Simulation summary

formula & symmetry & case & theory & remark & result \\
\hline
Y4ScCu5 & P4/mmm & - & DFT (r2SCAN) & - & ε2^inter(3 eV) 6.6; ε2^inter(5 eV) 8.1 \\
Ba₂Mn₂As₂O & C2/m & - & DFT (r2SCAN) & - & conduction-band effective mass 0.77 mₑ \\
PtCuAu₂ & P4mm & - & DFT (r2SCAN) & - & ρλ figure of merit along the worst transport axis 11.3 ×10⁻¹⁶ Ω m² \\
Sc2TiAlC & P4/mmm & - & hybrid DFT (HSE06) & - & DOS within ~0.2 eV of EF 0.360 states/eV per atom \\
Mn4As3P & Pmm2 & - & DFT (r2SCAN) & metallic, and in good metals electrons carry most of the heat & B/G ratio 1.50; speed of longitudinal sound waves 4.76 km s⁻¹; transverse acoustic velocity 2.83 km s⁻¹; Debye sound velocity vD 3.13 km s⁻¹; Debye temperature 365 K; glass limit of κ_lat 0.89 W/(m·K) \\
Ce₄N₂Se₃ & C2/c & - & hybrid DFT (HSE06) & - & computed bandgap energy 1.6 eV \\
IrBe5 & F-43m & - & DFT (r2SCAN) & - & ε2^inter(0.5 eV) 25; ε2^inter(0.75 eV) 36; ε2^inter(1 eV) 16; ε2^inter(1.25 eV) 5.1; ε2^inter(1.5 eV) 4.1; ε2^inter(2 eV) 1.7 \\
K₂Ag₂SrCl₆ & C2/m & - & r2SCAN+rVV10 & - & conduction-band effective mass 0.51 mₑ \\
Cu(100) deposited on RuS₂(100) & - & - & r2SCAN+rVV10 with HSE06 band edges & this method failed a lab check: a barrier's change between two metals on one substrate & electron barrier height 0.170 eV; hole barrier height 1.58 eV \\
LaCuCoP₂ & I4̄m2 & - & PBEsol+DMFT & - & maximum long-time d-shell magnetic moment in the paramagnetic phase 0.210 Bohr magnetons; highest instantaneous on-site magnetic moment of the d electrons 1.382 Bohr magnetons \\
Fe₂NiAl₃ & P4/mmm & In replacing Al (In_{Al}) (next to 6 Al and 8 Fe), 1 in 12 & AM05 & - & DOS within ~0.4 eV of EF 0.847 states/eV per atom; spin polarisation in the vicinity of the Fermi level -34.58 %; total magnetic moment per cell 3.325 Bohr magnetons; largest local magnetic moment (spin contribution) 0.448 Bohr magnetons \\
VCrMn₂ & P4/mmm & - & DFT (r2SCAN) & - & ρλ figure of merit along the worst transport axis 13.9 ×10⁻¹⁶ Ω m²; transport spin polarization 95 % \\